{"compound": "Al", "space_group": "I4/mmm", "method": "r2SCAN meta-GGA", "g(E_F) [per eV per atom]": 0.40}
{"compound": "Li₄Pt₃Si (lithium platinum silicide)", "space_group": "R32", "method": "r2SCAN meta-GGA", "g(E_F) [per eV per atom]": 0.27}
{"compound": "Mn₂Pt₂O₇ (manganese platinum oxide)", "space_group": "Fd3̄m", "method": "r2SCAN+U", "g(E_F) [per eV per atom]": 0.25}
{"compound": "Li₇Pb₂ intermetallic", "space_group": "P3̄m1", "method": "r2SCAN meta-GGA", "g(E_F) [per eV per atom]": 0.22}
{"compound": "MoAs₂S", "space_group": "C2/m", "method": "r2SCAN meta-GGA", "g(E_F) [per eV per atom]": 0.18}
{"compound": "NiPdCuSn", "space_group": "I-4m2", "method": "r2SCAN meta-GGA", "g(E_F) [per eV per atom]": 0.42}
{"compound": "Sr3Mg7Pt4", "space_group": "C2/m", "method": "r2SCAN meta-GGA", "g(E_F) [per eV per atom]": 0.43}